Within r²SCAN+SOC, electrons in La3YO6 [R-3] is found to have a peak τ-scaled power factor σS²/τ at 300 K of 3.1 ×10¹⁰ W/(m K² s), a peak τ-scaled power factor σS²/τ at 600 K of 8.4 ×10¹⁰ W/(m K² s) and a peak τ-scaled power factor σS²/τ at 900 K of 14 ×10¹⁰ W/(m K² s).
Holes in RhSnS [P21/c] was studied in HSE06+SOC, where its peak τ-scaled power factor σS²/τ at 300 K under the constraint abs(S) ≥ 100 μV K⁻¹ equals 11 ×10¹⁰ W/(m K² s).
Electrons in NdBr3 [Cmcm] was studied in r²SCAN+SOC, where its peak τ-scaled power factor σS²/τ at 300 K equals 4.5 ×10¹⁰ W/(m K² s), its peak τ-scaled power factor σS²/τ at 600 K equals 13 ×10¹⁰ W/(m K² s) and its peak τ-scaled power factor σS²/τ at 900 K equals 23 ×10¹⁰ W/(m K² s).
Conduction-band electrons in K3B12H12I [R-3m, rhombohedral] was studied in HSE06+SOC, where its peak τ-scaled power factor σS²/τ at 300 K equals 2.7 ×10¹⁰ W/(m K² s), its peak τ-scaled power factor σS²/τ at 600 K equals 7.5 ×10¹⁰ W/(m K² s) and its peak τ-scaled power factor σS²/τ at 900 K equals 13 ×10¹⁰ W/(m K² s).
Within HSE06+SOC, holes in SrZr(PO4)2 [P-1] is found to have a peak τ-scaled power factor σS²/τ at 300 K of 6.5 ×10¹⁰ W/(m K² s), a peak τ-scaled power factor σS²/τ at 600 K of 13 ×10¹⁰ W/(m K² s) and a peak τ-scaled power factor σS²/τ at 900 K of 15 ×10¹⁰ W/(m K² s).
Within HSE06+SOC, hole-type charge carriers in NH4Be2BO3F2 [R3, rhombohedral] is found to have a peak τ-scaled power factor σS²/τ at 300 K of 15 ×10¹⁰ W/(m K² s), a peak τ-scaled power factor σS²/τ at 600 K of 23 ×10¹⁰ W/(m K² s) and a peak τ-scaled power factor σS²/τ at 900 K of 25 ×10¹⁰ W/(m K² s).
Hole-type charge carriers in In3TlS5 [C2/m, monoclinic] was studied in r²SCAN+SOC, where its peak τ-scaled power factor σS²/τ at 300 K equals 8.8 ×10¹⁰ W/(m K² s).
Hole-type charge carriers in Bi2Sr4S [Cmce, orthorhombic] was studied in HSE06+SOC, where its peak τ-scaled power factor σS²/τ at 300 K under the constraint abs(S) ≥ 100 μV K⁻¹ equals 2.2 ×10¹⁰ W/(m K² s).